Calculated properties

## MgSn(BO3)2 in R-3, holes
HSE06 + SOC results
thermoelectric power at 900 K and a carrier density of 1e+18 cm⁻³: 899 μV K⁻¹
thermoelectric power at 900 K and a carrier density of 1e+19 cm⁻³: 701 μV K⁻¹
thermoelectric power at 900 K and a carrier density of 1e+20 cm⁻³: 502 μV K⁻¹
thermoelectric power at 900 K and a carrier density of 1e+21 cm⁻³: 303 μV K⁻¹

## AgCu2TaSe4 in P-42m
r2SCAN + SOC results
intrinsic Seebeck coefficient at 900 K: 224 μV K⁻¹

## KNdGeS4 in P21
r2SCAN+rVV10 and r2SCAN results
wavenumber of the most intense Raman band: 377 cm⁻¹
percent of the area under the Raman spectrum due to the strongest band: 33
scattering efficiency per unit path length and solid angle of the strongest Raman peak: 650 ×10⁻⁹ per cm per sr
total Raman scattering efficiency: 2000 ×10⁻⁹ per cm per sr
Tr(ε_∞)/3: 4.57

## C16H17NO2S in P21
r2SCAN+rVV10 results
C 2p orbital occupancy per atom: 2.9
occupied C 2p band center relative to the valence band maximum: -4.18 eV
H 1s orbital occupancy per atom: 0.7
occupied H 1s band center relative to the valence band maximum: -5.18 eV
O 2p orbital occupancy per atom: 4.8
occupied O 2p band center relative to the valence band maximum: -3.24 eV

## Sr₂PtAg₃Sn₄ in P-4m2
r²SCAN results
Pt 5d orbital occupancy per atom: 9.2
occupied Pt 5d band center relative to the Fermi level: -3.15 eV
Ag 4d orbital occupancy per atom: 9.8
occupied Ag 4d band center relative to the Fermi level: -5.36 eV
Sn 5s orbital occupancy per atom: 1.6
occupied Sn 5s band center relative to the Fermi level: -7.45 eV

## C₁₈H₄Cl₄As₄S₄ in P-1, +1.5% [001] uniaxial strain
r2SCAN+D4 results
remark: doubtful
directional harmonic mean hole mass ⟨1/m_h*⟩⁻¹: 2.468 m₀

## wurtzite GaN, C atom occupying a Ga lattice site complexed with a Li atom occupying a Ga lattice site (CGa–LiGa)
r²SCAN results
lowest energy found at a separation of 4.5 Å relative to the nearest-neighbor pair (charge state -1): 0.77 eV

## Sr₃OS₂ in P-3m1
r2SCAN+D3(BJ) results
calculated energy band gap: 2.83 eV

## Ti₂GeO in R3m
r²SCAN results
average volume per atom: 12.7 Å3/atom

## Sm2HfN3 in P21/m
r²SCAN results
average volume per atom: 14.3 Å3/atom

## Pd₃S in Cmcm
r2SCAN+DMFT at 600 K with a fixed double counting results
magnetic-ion character at the poorer band edge in DMFT, set to 0 if gapless or if a wide band determines the gap: 0.00 %

## ZrAsF in P4/nmm
r2SCAN+rVV10 results
average volume per atom: 15.1 Å3/atom

## La₂ZnRhO₆ in P2₁/c
r2SCAN with the gap of HSE06, with independent particles results
extinction coefficient κ of the film at a wavelength of 248 nm: 0.61
thin-film refractive index (n) at λ = 248 nm: 2.94

## TaNi2Te2Se in P21/m
r2SCAN+rVV10 results
enthalpy of formation: -0.47 eV/atom

## Ga2BP3 in P3m1
PBEsol results
second-order elastic constant C13: 49.18 GPa
second-order elastic constant C33: 240.2 GPa
second-order elastic constant C44: 59.04 GPa
isotropic Poisson ratio (VRH): 0.235
Vickers hardness (empirical model): 9.832 GPa
polycrystalline longitudinal sound velocity: 6.916 km/s

## CaFI/MoS₂ van der Waals heterostructure
HSE06 with r2SCAN's spin-orbit shift results
calculated band gap of the bottom layer: 2.07 eV
calculated band gap of the top layer: 5.25 eV

## Rb₃Ca₂CuCl₉ in C2/m
r2SCAN+rVV10 shifted to the HSE06 gap results
refractive index extrapolated to infinite wavelength: 1.66
high-frequency dielectric constant ε_∞: 2.76
index of refraction at 589 nm: 1.69
Δn (long-wavelength limit): 0.029
Δn at 589 nm: 0.035
optical absorption edge at 1 μm⁻¹ (direct transitions only): 3.62 eV

## KSnS₃ in P-1
DD-r2SCANH results
calculated energy band gap: 3.14 eV

## BaNi2SnSb in P4/nmm
r²SCAN results
remark: doubtful
density of states within about 0.2 eV of the Fermi energy: 0.580 states/eV per atom

## cubic ZnS(110) deposited on cubic GeTe(110)
r2SCAN+rVV10 with HSE06 band edges results
VBM of the film relative to the substrate: -1.81 eV
CBM of the film relative to the substrate: 1.31 eV

## ordered Ga₀.₂₅Al₀.₇₅N in Pmn2₁, Ho atom occupying a Ga lattice site (HoGa)
r2SCAN with HSE06 band edges results
0–0 transition energy for electron capture starting from charge state +1: 4.64 eV
relaxation energy for electron capture in charge state +1: 0.61 eV
mean energy of the phonons coupled to electron capture by a center of charge +1: 70 meV
lower bound to the Huang-Rhys S factor for electron capture at a centre in charge state +1: 8.7
classical nonradiative multiphonon (NMP) barrier for electron capture in charge state +1: 6.68 eV
E_em (radiative e⁻ capture, initial charge +1): 4.03 eV

## zinc-blende CdTe, In atom occupying a Cd lattice site complexed with a H interstitial defect (In_Cd–Hᵢ)
r²SCAN results
metastable (+2/+1) double donor level above the valence band: 0.74 eV
metastable (+1/0) donor level above the valence band: 0.17 eV

## LuRhO₃ perovskite
r²SCAN results
wavenumber of the most intense infrared band: 617 cm⁻¹
intensity of the strongest infrared line: 431 km/mol
infrared intensity sum: 2928 km/mol
highest polar LO phonon frequency: 670 cm⁻¹

## LuInV₂O₈ in I-4m2
LDA+U results
average volume per atom: 12.0 Å3/atom